Task: estimate the G0W0 with the Bethe-Salpeter equation (from r2SCAN) result for SnCaO3 (R-3).
Answer: energy of the lowest direct exciton by G0W0 and the Bethe-Salpeter equation 5.33 eV and calculated binding energy of the exciton that the optical gap counts 0.50 eV